Computed values

Calculations on adamite (Zn₂(AsO₄)(OH)) with r2SCAN yield an energy above hull of 0.0 meV/atom, a cohesive energy of 3.97 eV/atom and a density of 4.45 g/cm³. When it is measured, the density is 4.435 g/cm³ (adamite, calculated from X-ray cell). Calculations on SbCl₃F₂ (space group I4̄) with r²SCAN+rVV10 yield an electrons per atom (filled shells, F 2p) of 5.6 and a band centre from the valence band top (filled shells, F 2p) of -3.54 eV.